Computed values

CaRuN₃ in P2/m
functional: r2SCAN
second-order elastic constant C44: 20.8 GPa
second-order elastic constant C55: 77.3 GPa
second-order elastic constant C66: 40.8 GPa
second-order elastic constant C15: -8.3 GPa
second-order elastic constant C25: -22.6 GPa
second-order elastic constant C35: -31.7 GPa

YbAgSb in Pnma
functional: r2SCAN
second-order elastic constant C44: 28.2 GPa
second-order elastic constant C55: 22.4 GPa
second-order elastic constant C66: 29.6 GPa

V₄InGeN₂ in P6̄m2
functional: r2SCAN
second-order elastic constant C11: 226 GPa
second-order elastic constant C12: 106 GPa
second-order elastic constant C13: 71.4 GPa
second-order elastic constant C33: 253 GPa
second-order elastic constant C44: 86.9 GPa

La₄Zr₃O₁₂ in P1̄
functional: r2SCAN
second-order elastic constant C44: 67.3 GPa
second-order elastic constant C55: 56.3 GPa
second-order elastic constant C66: 68.8 GPa
second-order elastic constant C14: -5.2 GPa
second-order elastic constant C15: 7.8 GPa
second-order elastic constant C16: -11.3 GPa